Simulation summary

According to r2SCAN, tetragonal HfTiCu₂Si₄ (hafnium titanium copper silicide) (space group No. 99) has an elastic constant (C11) of 248 GPa, an elastic constant (C12) of 110 GPa, an elastic constant (C13) of 92.4 GPa, an elastic constant (C33) of 199 GPa, an elastic constant (C44) of 120 GPa and an elastic constant (C66) of 122 GPa.

According to r2SCAN, tetragonal ScNbZn₆ intermetallic (space group No. 123) has a quadrupole coupling size (Nb) of 24.0 MHz and a highest NQR line (Nb) of 4.00 MHz.

At the revTPSS level, TaNbMo2 (space group Pm) shows a density of states within about 0.2 eV of the Fermi level of 0.661 states/eV per atom and a mean Fermi velocity of 6.036 10⁵ m/s.

According to r2SCAN, Ba2IF3 (space group P-3m1) has a mean Bader basin volume (Ba) of 24.4 Å³, a mean Bader basin volume (I) of 50.0 Å³ and a mean Bader basin volume (F) of 14.6 Å³.

At the r2SCAN level, tetragonal Nb₂VRu₃ intermetallic (space group No. 123) shows a resistivity times mean free path along worst axis of 15.0 ×10⁻¹⁶ Ω m².

According to HSE06, a fluorine-on-oxygen substitution (F_O) in ilmenite-type lithium niobate (space group No. 148) has a transition level above valence band (+1/0) of 4.32 eV, a transition level below conduction band (+1/0) of 1.18 eV, a transition level above valence band (0/-1) of 4.39 eV and a transition level below conduction band (0/-1) of 1.11 eV.

At the HISS level, tetragonal SrAgO₂ (strontium silver oxide) (space group No. 123) (under uniaxial strain of +0.8% in the [001] direction) shows a density of states within about 0.2 eV of the Fermi level of 0.121 states/eV per atom, an energy relative to the unstrained cell of 0.398 meV/atom and a uniaxial stress, positive in tension of 1.155 GPa.

At the r2SCAN with spin–orbit coupling level, monoclinic NbOI₃ (niobium oxytriiodide) (space group No. 5) (remark: The undoped crystal's own electrons and holes change the coefficient by 10 μV/K or more up to 10¹⁹ per cm³ at 900 K, and the second set's often at heavier doping and lower temperature too. Those values hang on the gap, and on giving electrons and holes the same relaxation time. r2SCAN usually makes a gap too narrow. HSE06 gives these bands a gap of 1.42 eV) shows a undoped Seebeck coefficient (best conducting, 600 K) of 798 μV/K, a undoped Seebeck coefficient (best conducting, 900 K) of 563 μV/K, a undoped Seebeck coefficient (second, 600 K) of -230 μV/K, a undoped Seebeck coefficient (second, 900 K) of -158 μV/K, a undoped Seebeck coefficient (third, 600 K) of 413 μV/K and a undoped Seebeck coefficient (third, 900 K) of 313 μV/K.

According to r2SCAN, monoclinic Hf₄Pd₂In₅ intermetallic (space group No. 10) has a states at the Fermi level of 0.50 per eV per atom.

According to r2SCAN+rVV10, hexagonal GaN(101̄0) with a NbP(001) overlayer has a shortest distance across of 2.08 Å.

According to r2SCAN+rVV10, RbLuS₂(0001) with a ZrSe₂(0001) overlayer has a work of separation of 0.420 J/m², a shortest distance across of 3.55 Å and an interface dipole of 3.54 eV.

According to r2SCAN with HSE06 band edges, Cr on Zn's site in ZnBe2S3 (space group Fdd2) has a zero phonon line (hole capture at charge -1) of 2.75 eV, a relaxation energy (hole capture at charge -1) of 0.28 eV, a mean phonon energy (hole capture at charge -1) of 58 meV, a lower bound on the Huang Rhys factor (hole capture at charge -1) of 4.9, a classical barrier to nonradiative capture (hole capture at charge -1) of 5.42 eV and an emission peak if radiative (hole capture at charge -1) of 2.47 eV.

According to PBEsol, monoclinic Y₄AsP₂Se (space group No. 10) (under biaxial strain of -1.5% in the (001) plane) has a lowest optical phonon at the zone centre (negative if imaginary) of 102.6 cm⁻¹.

According to r2SCAN+rVV10, P-3m1 MgCl2(0001) on R-3m GeSb2Te4(0001) has a work of separation of 0.175 J/m², a shortest distance across of 3.72 Å and an interface dipole of -0.0336 eV.

According to vdW-DF3-opt1, orthorhombic V₈Au₂AlSiB₄ (space group No. 44) (remark: doubtful: it includes the strain energy of another functional's geometry) has a formation energy of -0.31 eV/atom.

At the r2SCAN+rVV10 level, triclinic RbTl₂ZrI₈ (rubidium thallium zirconium iodide) (space group No. 2) shows a states at the Fermi level per eV per atom of its element (Tl 6s) of 0.001, a states at the Fermi level per eV per atom of its element (Tl 6p) of 0.004, a states at the Fermi level per eV per atom of its element (Zr 4d) of 0.002 and a states at the Fermi level per eV per atom of its element (I 5p) of 0.057.

At the HSE06 level, trigonal YTiNbO₆ (yttrium titanium niobium oxide) (space group No. 163) shows a calculated band gap of 4.93 eV.

According to r2SCAN+rVV10, triclinic C₁₈H₁₆BrFO₂ (space group No. 1) has an electrons per atom (filled shells, C 2p) of 2.8, a band centre from the valence band top (filled shells, C 2p) of -4.56 eV, an electrons per atom (filled shells, H 1s) of 0.7, a band centre from the valence band top (filled shells, H 1s) of -5.43 eV, an electrons per atom (filled shells, O 2p) of 4.4 and a band centre from the valence band top (filled shells, O 2p) of -3.90 eV.

At the r2SCAN level, cubic WRu₂Cu intermetallic (space group No. 225) shows a volume of 13.7 Å³/atom.

According to r2SCAN, monoclinic Pb₂CrO₄(TeO₃) (space group No. 14) has an electron density of states mass of 17 m_e, an effective density of conduction states at 300 K of 1.8e+21 per cm³, a distance to the next conduction band of 0.00 eV, a hole mass of 1.6 m_e, a hole density of states mass of 1.8 m_e and an effective density of valence states at 300 K of 5.8e+19 per cm³.

At the r2SCAN level, rhombohedral Sc₂InSe (scandium indium selenide) (space group No. 160) shows a resistivity times mean free path along worst axis of 32.1 ×10⁻¹⁶ Ω m² and a spin polarisation of current of -12 %.

According to r2SCAN+rVV10, orthorhombic Ba₂PdSe (barium palladium selenide) (space group No. 63) has a states at the Fermi level per eV per atom of its element (Ba 5d) of 0.089, a states at the Fermi level per eV per atom of its element (Pd 4d) of 0.025 and a states at the Fermi level per eV per atom of its element (Se 4p) of 0.013.

According to r2SCAN+U, rhombohedral MnHfF₆ (manganese hafnium fluoride) (space group No. 148) has a mean on site force constant (Mn) of 165 N/m, a mean on site force constant (Hf) of 502 N/m and a mean on site force constant (F) of 123 N/m.

According to r2SCAN+rVV10, monoclinic C₁₁H₁₈N₄S₃ (space group No. 4) has an elastic constant (C11) of 15.2 GPa, an elastic constant (C12) of 7.6 GPa, an elastic constant (C13) of 9.7 GPa, an elastic constant (C22) of 15.0 GPa, an elastic constant (C23) of 8.7 GPa and an elastic constant (C33) of 16.1 GPa.